First-principles data

crystal & symmetry & system & method & remark & formation energy E_f [eV] \\
\hline
Rh₂Pt₃ intermetallic & I4/mmm & neutral missing platinum atom (next to 4 Pt and 8 Rh), Rh-rich environment, 45 atoms per supercell & r2SCAN+SOC & - & 1.29 \\
TiMoC (titanium molybdenum carbide) & R3m & neutral missing titanium atom (site 1 of 2), 24-atom cell, μ_i = μ_i(pure element) & r2SCAN+SOC & - & 4.06 \\
ZrTiPd intermetallic & P4/mmm & neutral missing titanium atom, 54-atom cell, μ_i = μ_i(pure element) & MACE-MPA-0 (machine-learned potential) & - & 2.05 \\
Al₇P₃As₄ & R3m & neutral missing aluminum atom (site 1 of 7), 56-atom cell, μ_i = μ_i(pure element) & r2SCAN meta-GGA & doubtful & 4.46 \\
MoRh₇ intermetallic & Fm3̄m & neutral carbon at an interstitial site, Rh-rich environment, 32 atoms per supercell & HSE06 hybrid DFT & doubtful: it includes the strain energy of another functional's geometry & 0.77 \\
WAlB MAB phase & - & neutral missing aluminum atom, Al-rich regime & r2SCAN meta-GGA & - & 0.72 \\
HfTi₃C₂N₂ & P4/mmm & neutral missing nitrogen atom (next to 2 Hf and 4 Ti), 32-atom cell, μ_i = μ_i(pure element) & r2SCAN meta-GGA & - & 3.55 \\
HfTi₂N₄ (hafnium titanium nitride) & Cmcm & neutral helium at an interstitial site, 42-atom cell, μ_i = μ_i(pure element) & DFT (PBEsol) & - & 3.56 \\
Mg₂ScSbO₆ & R3 & neutral missing scandium atom, Sc-rich regime & r2SCAN+rVV10 & - & 14.65 \\
In₄Ga₃P₆As & Imm2 & neutral missing indium atom (site 2 of 4), 28-atom cell, μ_i = μ_i(pure element) & DFT (PBEsol) & - & 4.09 \\
Ti₄Nb₄Si₅Ge₃ & Pm & neutral missing niobium atom (next to 2 Ge, 2 Nb, 6 Si and 2 Ti), 32-atom cell, μ_i = μ_i(pure element) & r2SCAN+SOC & doubtful: it includes the strain energy of another functional's geometry & 2.03 \\
NiAs-type TiSe & P63/mmc & neutral Se vacancy, Se-rich & r2SCAN meta-GGA & Another defect let the crystal relax to a form that is 12 meV per atom lower, so the crystal is unstable at 0 K, and these numbers are for the undistorted form & 4.43 \\
BaW₂TeO₉ & P2₁ & neutral missing oxygen atom, under O-rich growth conditions, 2a site at x = 0.04, y = 0.48, z = 0.83 & r2SCAN meta-GGA & - & 3.19 \\
Ga4Sb3As & P-43m & neutral Sb vacancy, Sb-rich & r2SCAN+rVV10 & - & 3.14 \\
La₅InTe₄ (lanthanum indium telluride) & I4/m & neutral missing tellurium atom, 30-atom cell, μ_i = μ_i(pure element) & r2SCAN+D4 & - & 4.68 \\
Ti6MoCu & I4/mmm & neutral Mo vacancy, 32-atom cell, from the pure elements & r2SCAN meta-GGA & - & 1.23 \\